First-principles data

compound; symmetry; case; method; volume at 300 K from SCPH with a machine-learned potential [A^3/atom]; SCPH vibrational entropy S_vib at 300 K (MLIP) [J/(mol K)]
Ag3PSe4; Pmn21; temperature: 300; PET-OMAD, anharmonic (SCPH), at 300 K, on a structure that the potential relaxed and DFT didn't; 23.68; 338.4